Y$_3$InO$_6$ (space group Cmc2$_1$, #36) / r2SCAN / elastic constant C$_{44}$: 47.6 GPa / elastic constant C$_{55}$: 51.4 GPa / elastic constant C$_{66}$: 38.2 GPa
Mg$_3$IrO$_6$ (space group R-3, #148), +2% biaxial strain in the (0001) plane, other dimensions held / PBEsol / reflectivity at 589 nm: 30.36 % / refractive index at 589 nm: 1.507 / optical constant k at λ = 589 nm: 1.540 / refractive index at 193 nm: 1.772 / optical constant k at λ = 193 nm: 1.282
Sr$_2$Ag$_6$Ga$_3$ (space group R-3c, #167) / r2SCAN / mean Bader basin volume V$_{Bader}$ of Sr: 19.4 Å3 / mean Bader basin volume V$_{Bader}$ of Ag: 23.3 Å3 / mean Bader basin volume V$_{Bader}$ of Ga: 17.6 Å3
Cu(100) (Fm-3m) deposited on Sr$_3$SiO$_5$(100) (P4/ncc) / r²SCAN+rVV10 with HSE06 band edges (remark: this method failed a lab check: a barrier's change between two metals on one substrate) / Φ$_{Bn}$: 3.18 eV / Φ$_{Bp}$: 2.43 eV